* Ge₁₄Te₃₈Se₄₈ glass (at.%): r2SCAN with HSE06's shift (remark: a learned potential made the glass) index of refraction (n) for 1550 nm light 3.373
* Bi₂FeInO₆ (R3): r2SCAN+U mean on-site force constant Φ_ii of Bi 178 N/m, mean on-site force constant Φ_ii of Fe 217 N/m, mean on-site force constant Φ_ii of In 271 N/m, mean on-site force constant Φ_ii of O 149 N/m